{"compound": "BaAg6Si2", "space_group": "P4/mmm", "method": "DFT-r2SCAN", "unscreened free-carrier plasma energy ħω_p [eV]": 4.91, "−Re(ε)/Im(ε) at a wavelength of 633 nm": 0.28, "solar absorptance of an opaque sample [%]": 38, "visible transmittance T_vis at a film thickness of 10 nm [%]": 30, "width of the energy range where the principal components of Re ε differ in sign [eV]": 0.00, "mean imaginary dielectric constant ε₂ due to interband transitions at wavelengths of 800 to 2500 nm": 30}